According to HSE06 hybrid DFT, a Zn atom occupying a Cu lattice site (Zn(Cu)) in copper tungsten oxide (Cu2WO4) (P-1) (site 2i at 0.22 0.7 0.4) has a (+1/0) level relative to the valence band maximum of 1.58 eV, a (+1/0) level's depth below the conduction band minimum of 0.75 eV, a (0/-1) level relative to the valence band maximum of 2.32 eV and a (0/-1) level's depth below the conduction band minimum of 0.01 eV.
At the r²SCAN+rVV10 level, C8H16CuN8Ni (P-1) shows a theoretical E_gap of 1.79 eV.
According to r2SCAN meta-GGA, CsO6Se2Sm (C2/c) has a dNN(Se–O) of 1.69 Å, a dNN(Sm–O) of 2.40 Å and a dNN(Cs–O) of 2.94 Å.
At the r2SCAN meta-GGA level, intermetallic YMgZnIn (F-43m) shows an Y 4d orbital occupancy per atom of 2.7, an EF-referenced center of mass of the occupied Y 4d partial DOS of -2.52 eV, a Zn 3d orbital occupancy per atom of 10, an EF-referenced center of mass of the occupied Zn 3d partial DOS of -7.73 eV, an In 5s orbital occupancy per atom of 1.3 and an EF-referenced center of mass of the occupied In 5s partial DOS of -6.36 eV.
At the r2SCAN meta-GGA level, intermetallic Hf6PdBi2 (P-62m) shows a single-crystal elastic constant C11 of 205 GPa, a single-crystal elastic constant C12 of 97.3 GPa, a single-crystal elastic constant C13 of 84.1 GPa, a single-crystal elastic constant C33 of 176 GPa and a single-crystal elastic constant C44 of 76.3 GPa.
According to r²SCAN+SOC, Ru substituting for Rh (site 2 of 3) in Sr2MgRh4As3 (C222) (1 in 12) has a density of electronic states g(E) within roughly 0.4 eV on either side of the Fermi level of 0.509 states/eV per atom.
According to r²SCAN+U, CaMnO12P4 (C2/c) has a Pugh's ratio B/G of 1.85, a vl of 5.52 km s⁻¹, a transverse acoustic velocity of 3.09 km s⁻¹, a mean sound speed of 3.44 km s⁻¹, a Debye temperature (ΘD) of 432 K and a κph,min of 1.2 W/(m K).
According to r2SCAN meta-GGA, Cu2Sb-type AlGeMn has a mean Bader charge on manganese atoms of -0.03 e, a mean Bader charge on aluminum atoms of 1.53 e and a mean Bader charge on germanium atoms of -1.50 e.
According to r²SCAN+U, manganese scandium oxide (MnSc2O4) (Fd-3m) has a pressure coefficient of the band gap dE_g/dP of -20.9 meV/GPa, a theoretical slope of Eg versus the natural logarithm of volume of 3.29 eV, a theoretical aV (lowest direct gap) of 3.27 eV, a d ln μ/d ln V of the magnetic moment μ of 0.06 and a bulk modulus of elasticity of 157 GPa.
At the r2SCAN meta-GGA level, intermetallic Mg4GaBi2 (P1) shows a single-crystal elastic constant C11 of 67.9 GPa, a single-crystal elastic constant C12 of 26.3 GPa, a single-crystal elastic constant C13 of 30.2 GPa, a single-crystal elastic constant C22 of 61.4 GPa, a single-crystal elastic constant C23 of 25.6 GPa and a single-crystal elastic constant C33 of 38.2 GPa.
At the HSEsol level, Al6Co2IrRh2Ru (Pmm2) (Pmm2 order with 17% unlike pairs) shows a density of electronic states g(E) within roughly 0.4 eV on either side of the Fermi level of 0.180 states/eV per atom, a spin polarization near the Fermi level of -1.77 % and a maximum spin magnetic moment on a single atom of 1.150 μ_B.
According to HSE06 hybrid DFT, Fe4IrMnSi2 (P-4m2) (remark: doubtful: it includes the strain energy of another functional's geometry) has a formation enthalpy of -0.15 eV/atom.
According to r²SCAN+rVV10 with HSE06 band edges, a Mg atom occupying a Cu lattice site (Mg(Cu)) in kesterite AgCuSe4SnZn has a (+1/0) level relative to the valence band maximum of 0.78 eV and a (+1/0) level's depth below the conduction band minimum of 0.01 eV.
According to r2SCAN meta-GGA, manganese rhodium aluminum boride (Mn2Rh5AlB2) (P4/mbm) has a magnetic moment of 0.00 Bohr magnetons per atom.
According to DD-r²SCANH with spin-orbit coupling, In2SiSe4 (I222) has a theoretical E_gap of 2.25 eV.
According to r2SCAN meta-GGA, BaTe2O6 (Cmcm) has a r²SCAN bandgap excluding SOC of 2.51 eV.
At the r2SCAN meta-GGA level, SnSb4O12 (I4/mmm) shows a K0 of 163 GPa.
At the r²SCAN with HSE06 band edges level, an Al self-interstitial (Al(i)) in calcium aluminum oxide (Ca3Al2O6) (I4/mmm) (remark: further charges may be stable) shows a no-phonon line energy for hole trapping by the defect in charge state +2 of 3.22 eV, a relaxation energy for hole capture in charge state +2 of 1.21 eV, an average phonon energy for hole capture in charge state +2 of 71 meV, a Huang–Rhys factor S (lower bound, hole capture, q = +2) of 17.1, a classical hole capture barrier from the configuration coordinate diagram (initial charge +2) of 0.83 eV and an emission maximum assuming radiative hole capture by a center of charge +2 of 2.00 eV.
According to r2SCAN meta-GGA, intermetallic Ti2Ta4Nb5 (P-1) has a shear modulus G of 41.3 GPa, a Young's modulus of elasticity of 115 GPa, a Poisson's ratio of 0.39, a crystallographic density Dx of 10.9 g/cc, a bulk modulus of elasticity of 172 GPa and an A^U of 0.43.
According to r²SCAN+rVV10, C12H14CoN4O6S2 (P21/c) has a theoretical direct gap Eg^dir of 1.70 eV.
According to r2SCAN meta-GGA, intermetallic BaMg5Sn2 (Immm) has an atomic volume of 27.4 Å^3/atom.
At the r²SCAN+rVV10 level, potassium lead uranium selenide (K2Pb2USe6) (C2/m) shows a me* (DOS) of 31 m₀, a CB effective density of states at 300 K of 4.3e+21 cm^-3, an energy separation to the next conduction band of 0.21 eV, a mh of 1.0 m₀, a DOS effective mass m*_DOS (holes) of 3.2 m₀ and a VB effective density of states at 300 K of 1.5e+20 cm^-3.
At the r²SCAN+rVV10 shifted to the HSE06 gap level, C6H6Br2Cl2CuN4 (P21/c) shows a long-wavelength refractive index of 1.78, an optical permittivity ε_opt of 3.18, a 589 nm refractive index of 1.82, a long-wavelength birefringence of 0.289, an optical anisotropy Δn (589 nm) of 0.306 and a νd of 31.
At the r²SCAN+rVV10 level, C12H10Cl2CsN2O4 (P-1) shows a crystallographic density Dx of 2.03 g/cc.